Task: estimate the r2SCAN+rVV10 result for CsRbReS4 (P21/m).
Answer: ρλ along the worst axis 210 ×10⁻¹⁶ Ω m² and degree of transport spin polarisation 100 %

Q: What does r2SCAN+rVV10 give for NiSi(111)/Li3TaO4(001)?
A: The closest atomic contact across the interface is 1.73 Å and the interfacial dipole is 0.731 eV.

Q: What does r2SCAN+rVV10 give for Ac2SiI2 (R-3m)?
A: The overall nucleus-to-nucleus thickness of the 2D sheet is 7.71 Å, the layer strain upon isolation from the bulk is 0.0 %, the interlayer d-spacing of the bulk is 11.01 Å and the shortest interatomic distance between layers is 4.26 Å.

Task: estimate the r2SCAN result for In4Sn3O12 (P1).
Answer: bulk modulus K 181 GPa

Task: estimate the r2SCAN result for NiCu2Zn (I-4m2) (remark: metallic, and in good metals electrons carry most of the heat).
Answer: K/G 2.60, longitudinal acoustic velocity 5.27 km s⁻¹, shear sound velocity 2.66 km s⁻¹, average sound velocity 2.98 km s⁻¹, Debye temperature θD 393 K and theoretical minimum κL 1.2 W/m-K

Q: What does r2SCAN give for Li3BrICl (Cc) (-1.5% biaxial strain in the (100) plane)?
A: The lowest Γ-point phonon frequency excluding acoustic modes (imaginary reported as negative) is 36.36 cm⁻¹, the ε∞ (isotropic average) is 2.786 and the n_avg (long-wavelength limit, mean over directions) is 1.669.

Task: estimate the HSE06+SOC result for 2H-tungsten ditelluride (P63/mmc).
Answer: intrinsic carrier concentration ni at T = 600 K 8.3e+15 cm⁻³ and intrinsic carrier concentration ni at T = 900 K 4e+17 cm⁻³

Q: What does r2SCAN+rVV10 give for AuSn5Sb4 (I4/mmm)?
A: The cell volume per atom is 27.3 Å³/atom.